Simulation summary

We ran PBEsol on monoclinic ZrGeO4 [P2/c, monoclinic] and found that its unit cell volume (12 atoms) is 147.7 Å³.
When orthorhombic EuB4O7 [Pmn21, orthorhombic] is calculated with r2SCAN, the volume of the unit cell is 201.4 Å³ and the number of formula units Z is 2.
When antifluorite Be2C is calculated with r2SCAN, the unit cell volume (12 atoms) is 80.64 Å³ and the volume per atom is 6.720 Å³.
When tetragonal Ir2PdZn4 [I4/mmm, tetragonal] is calculated with optB86b-vdW, the cell volume V (14 atoms) is 213.3 Å³.
When orthorhombic inverse perovskite Sr3SiO is calculated with r2SCAN, the unit cell volume is 513.2 Å³ and the number of atoms in the cell is 20.
When monoclinic BaP3 [C2/m, monoclinic] is calculated with r2SCAN, the volume of the unit cell (Z = 4) is 400.6 Å³.
When LiAg2ScBi2 [C2/m] is calculated with PET-MAD-S 1.6 (machine-learned potential), the volume of the conventional unit cell (Z = 2) is 268.3 Å³.
We ran PBEsol on tetragonal ordered Ti0.5Hf0.25Zr0.25Rh3 [I4/mmm, tetragonal] and found that its unit-cell volume is 457.6 Å³, its number of atoms in the cell is 32 and its volume per atom is 14.30 Å³.